{"formula": "cubic LiNbRuSi", "sg": "F4̄3m", "xc": "r2SCAN0", "unit cell volume [Å³]": 213.1, "number of atoms in the cell": 16}
{"formula": "monoclinic BaIS", "sg": "C2/m", "xc": "DFT (PBEsol)", "unit cell volume [Å³]": 418.7, "number of atoms in the cell": 12}
{"formula": "tetragonal PSiTa", "sg": "P4/nmm", "xc": "DFT (PBEsol)", "volume of the conventional unit cell [Å³]": 88.99, "number of formula units Z": 2}
{"formula": "AgAl3", "sg": "R-3m", "xc": "EAM (force field)", "cell volume (hexagonal axes) [Å³]": 199.6, "number of formula units Z": 3, "volume per atom [Å³]": 16.64}
{"formula": "Ga2AsSb", "sg": "P3m1", "xc": "SevenNet-0 (machine-learned potential)", "cell volume [Å³]": 107.0, "number of formula units Z": 1}
{"formula": "rhombohedral Al₂Co₃Nb₃", "sg": "R32", "xc": "HSE06 hybrid DFT", "cell volume (hexagonal axes) [Å³]": 334.3, "number of atoms in the cell": 24}
{"formula": "cubic BaO₆PbSn₂", "sg": "Fm3̄m", "xc": "LAK", "unit-cell volume (40 atoms) [Å³]": 564.7}
{"formula": "trigonal Al₂BaMoO₉Sr₂", "sg": "P3̄m1", "xc": "r2SCAN meta-GGA", "volume of the unit cell [Å³]": 174.9, "number of atoms in the cell": 15}